Computed values

When S2 Sb2 Se1 in R3m is calculated with DFT (LDA), the cell volume V (hexagonal axes) is 355.1 Å³, the number of atoms in the cell is 15 and the volume per atom is 23.67 Å³.